Simulation summary

Q: What does r2SCAN meta-GGA give for Mn$_{5}$Co$_{6}$Sb in No. 71 (remark: metallic, and in good metals electrons carry most of the heat)?
A: The bulk modulus divided by modulus of rigidity is 1.73, the longitudinal speed of sound is 6.35 km s⁻¹, the S-wave velocity V$_{S}$ is 3.63 km s⁻¹, the average sound speed v$_{avg}$ is 4.03 km s⁻¹, the T$_{D}$ is 523 K and the minimum lattice contribution to the thermal conductivity is 1.4 W/m·K.

Q: What does r2SCAN meta-GGA give for Y6C2O3N in C2/m (remark: metallic, and in good metals electrons carry most of the heat)?
A: The bulk modulus divided by modulus of rigidity is 1.40, the longitudinal speed of sound is 7.09 km s⁻¹, the S-wave velocity V$_{S}$ is 4.29 km s⁻¹, the average sound speed v$_{avg}$ is 4.74 km s⁻¹, the T$_{D}$ is 573 K and the minimum lattice contribution to the thermal conductivity is 1.4 W/m·K.